## CaLa₃Pd₈ (space group R3m)
r2SCAN results
energy above hull: 25 meV/atom
cohesive energy: 4.69 eV/atom
states at Fermi level: 0.45 per eV per atom
unenhanced Sommerfeld coefficient: 12.6 mJ/(mol K²)
density: 9.19 g/cm³

## TiFe₆Ge (space group P4/mmm)
r2SCAN results
energy above hull: 96 meV/atom
cohesive energy: 4.67 eV/atom
states at Fermi level: 0.58 per eV per atom
unenhanced Sommerfeld coefficient: 10.88 mJ/(mol K²)
density: 7.67 g/cm³

## FeNi2Pt6 (space group P42/mnm)
r2SCAN results
energy above hull: 12 meV/atom
cohesive energy: 5.55 eV/atom
states at Fermi level: 0.60 per eV per atom
unenhanced Sommerfeld coefficient: 12.69 mJ/(mol K²)
density: 17.65 g/cm³
formation energy with spin-orbit coupling: -0.197 eV/atom

## Ti₂Co₂CuAl₅ (space group P4/mbm)
r2SCAN results
energy above hull: 118 meV/atom
cohesive energy: 4.44 eV/atom
states at Fermi level: 0.35 per eV per atom
unenhanced Sommerfeld coefficient: 8.3 mJ/(mol K²)
density: 4.86 g/cm³

## Ca₃Ga₂Al₃ (space group P6₃/mmc)
r2SCAN results
energy above hull: 6 meV/atom
cohesive energy: 3.29 eV/atom
states at Fermi level: 0.34 per eV per atom
unenhanced Sommerfeld coefficient: 6.48 mJ/(mol K²)
density: 3.13 g/cm³

## NiRhP₆ (space group C2/m)
r2SCAN results
energy above hull: 27 meV/atom
cohesive energy: 4.27 eV/atom
states at Fermi level: 0.39 per eV per atom
unenhanced Sommerfeld coefficient: 7.44 mJ/(mol K²)
density: 4.64 g/cm³

## CaRu₄P₁₂ (space group Im3̄)
r2SCAN results
energy above hull: 29 meV/atom
cohesive energy: 4.67 eV/atom
states at Fermi level: 0.20 per eV per atom
unenhanced Sommerfeld coefficient: 8.2 mJ/(mol K²)
density: 5.18 g/cm³

## Ba₂CuGa₃ (space group Pmm2)
r2SCAN results
energy above hull: 62 meV/atom
cohesive energy: 3.14 eV/atom
states at Fermi level: 0.50 per eV per atom
unenhanced Sommerfeld coefficient: 7.14 mJ/(mol K²)
density: 5.45 g/cm³

## Y₃C₂Bi (space group P6₃/mmc)
r2SCAN results
energy above hull: 100 meV/atom
cohesive energy: 5.56 eV/atom
states at Fermi level: 0.61 per eV per atom
unenhanced Sommerfeld coefficient: 8.58 mJ/(mol K²)
density: 6.57 g/cm³
formation energy with spin-orbit coupling: -0.584 eV/atom

## BaZn₂InSn (space group P4/nmm)
r2SCAN results
energy above hull: 5 meV/atom
cohesive energy: 2.59 eV/atom
states at Fermi level: 0.34 per eV per atom
unenhanced Sommerfeld coefficient: 4.00 mJ/(mol K²)
density: 6.56 g/cm³
formation energy with spin-orbit coupling: -0.461 eV/atom

## Nb₃Mn₄Al (space group P4/mmm)
r2SCAN results
energy above hull: 115 meV/atom
cohesive energy: 4.51 eV/atom
states at Fermi level: 0.41 per eV per atom
unenhanced Sommerfeld coefficient: 7.68 mJ/(mol K²)
density: 7.40 g/cm³

## La₂AgAs (space group Cmcm)
r2SCAN+rVV10 results
energy above hull: 118 meV/atom
cohesive energy: 4.59 eV/atom
states at Fermi level: 0.52 per eV per atom
unenhanced Sommerfeld coefficient: 4.92 mJ/(mol K²)
density: 6.41 g/cm³

## CoGe4 (space group I4/mmm)
r2SCAN results
energy above hull: 147 meV/atom
cohesive energy: 3.94 eV/atom
states at Fermi level: 0.36 per eV per atom
unenhanced Sommerfeld coefficient: 4.20 mJ/(mol K²)
density: 7.02 g/cm³

## NiIn₆Bi₂ (space group P6̄2m)
r2SCAN+rVV10 results
energy above hull: 87 meV/atom
cohesive energy: 2.88 eV/atom
states at Fermi level: 0.45 per eV per atom
unenhanced Sommerfeld coefficient: 9.54 mJ/(mol K²)
density: 8.51 g/cm³
formation energy with spin-orbit coupling: 0.005 eV/atom

## Sc₂GaAl₂ (space group P4/mbm)
r2SCAN results
energy above hull: 109 meV/atom
cohesive energy: 4.10 eV/atom
states at Fermi level: 0.49 per eV per atom
unenhanced Sommerfeld coefficient: 5.75 mJ/(mol K²)
density: 3.71 g/cm³

## Ti2NiPd (space group Pmm2)
r2SCAN results
energy above hull: 69 meV/atom
cohesive energy: 4.94 eV/atom
states at Fermi level: 0.93 per eV per atom
unenhanced Sommerfeld coefficient: 8.80 mJ/(mol K²)
density: 7.49 g/cm³

## YAu₆In₂ (space group C2/m)
r2SCAN results
energy above hull: 70 meV/atom
cohesive energy: 3.67 eV/atom
states at Fermi level: 0.33 per eV per atom
unenhanced Sommerfeld coefficient: 6.93 mJ/(mol K²)
density: 14.09 g/cm³
formation energy with spin-orbit coupling: -0.400 eV/atom

## Ce2Tc2Si2C (space group C2/m)
r2SCAN results
energy above hull: 0.0 meV/atom
cohesive energy: 6.03 eV/atom
states at Fermi level: 0.77 per eV per atom
unenhanced Sommerfeld coefficient: 12.67 mJ/(mol K²)
density: 7.02 g/cm³

## V₆WCr₂ (space group P1̄)
r2SCAN results
energy above hull: 41 meV/atom
cohesive energy: 4.76 eV/atom
states at Fermi level: 1.02 per eV per atom
unenhanced Sommerfeld coefficient: 21.60 mJ/(mol K²)
density: 8.21 g/cm³
formation energy with spin-orbit coupling: 0.018 eV/atom

## Zn2Ga5Al2 (space group Ima2)
r2SCAN results
energy above hull: 99 meV/atom
cohesive energy: 2.60 eV/atom
states at Fermi level: 0.32 per eV per atom
unenhanced Sommerfeld coefficient: 6.75 mJ/(mol K²)
density: 5.61 g/cm³

## LaCe₃O₄Se₃ (space group Amm2)
r2SCAN results
energy above hull: 44 meV/atom
cohesive energy: 6.23 eV/atom
states at Fermi level: 0.19 per eV per atom
unenhanced Sommerfeld coefficient: 5.0 mJ/(mol K²)
density: 6.31 g/cm³

## Sr2RhPtGa4 (space group Amm2)
r2SCAN results
energy above hull: 41 meV/atom
cohesive energy: 3.99 eV/atom
states at Fermi level: 0.46 per eV per atom
unenhanced Sommerfeld coefficient: 8.56 mJ/(mol K²)
density: 7.26 g/cm³
formation energy with spin-orbit coupling: -0.723 eV/atom

## Cu₂HgMnSe₄ (space group I4̄2m)
r2SCAN results
energy above hull: 40 meV/atom
cohesive energy: 3.07 eV/atom
states at Fermi level: 0.37 per eV per atom
unenhanced Sommerfeld coefficient: 6.96 mJ/(mol K²)
density: 6.28 g/cm³
formation energy with spin-orbit coupling: -0.374 eV/atom

## ScHf7 (space group Immm)
r2SCAN results
energy above hull: 25 meV/atom
cohesive energy: 6.05 eV/atom
states at Fermi level: 0.44 per eV per atom
unenhanced Sommerfeld coefficient: 8.24 mJ/(mol K²)
density: 11.84 g/cm³
formation energy with spin-orbit coupling: 0.021 eV/atom

## SrMg₅In₆ (space group Cmmm)
r2SCAN results
energy above hull: 69 meV/atom
cohesive energy: 2.26 eV/atom
states at Fermi level: 0.42 per eV per atom
unenhanced Sommerfeld coefficient: 11.8 mJ/(mol K²)
density: 5.09 g/cm³

## NiPd₃Ga₄ (space group R3)
r2SCAN results
energy above hull: 27 meV/atom
cohesive energy: 4.10 eV/atom
states at Fermi level: 0.28 per eV per atom
unenhanced Sommerfeld coefficient: 5.28 mJ/(mol K²)
density: 9.62 g/cm³

## La₃Y₂Co₂ (space group C2/m)
r2SCAN results
energy above hull: 83 meV/atom
cohesive energy: 4.20 eV/atom
states at Fermi level: 1.02 per eV per atom
unenhanced Sommerfeld coefficient: 16.87 mJ/(mol K²)
density: 6.00 g/cm³

## AgNb₂Se₂S₄ (space group C2/m)
r2SCAN+rVV10 results
energy above hull: 82 meV/atom
cohesive energy: 4.59 eV/atom
states at Fermi level: 0.60 per eV per atom
unenhanced Sommerfeld coefficient: 12.78 mJ/(mol K²)
density: 5.13 g/cm³

## Mg₃Pd₂Al₇ (space group R3̄m)
r2SCAN results
energy above hull: 92 meV/atom
cohesive energy: 3.50 eV/atom
states at Fermi level: 0.37 per eV per atom
unenhanced Sommerfeld coefficient: 10.6 mJ/(mol K²)
density: 3.76 g/cm³

## TiPd₆In₅ (space group Cmmm)
r2SCAN results
energy above hull: 8 meV/atom
cohesive energy: 4.02 eV/atom
states at Fermi level: 0.40 per eV per atom
unenhanced Sommerfeld coefficient: 11.3 mJ/(mol K²)
density: 10.18 g/cm³

## Sr2Ni5Cu12 (space group R-3m)
r2SCAN results
energy above hull: 28 meV/atom
cohesive energy: 3.89 eV/atom
states at Fermi level: 0.44 per eV per atom
unenhanced Sommerfeld coefficient: 19.9 mJ/(mol K²)
density: 7.90 g/cm³

## Y2CrIr3 (space group R-3m)
r2SCAN results
energy above hull: 0.0 meV/atom
cohesive energy: 6.26 eV/atom
states at Fermi level: 0.63 per eV per atom
unenhanced Sommerfeld coefficient: 8.88 mJ/(mol K²)
density: 12.61 g/cm³
formation energy with spin-orbit coupling: -0.743 eV/atom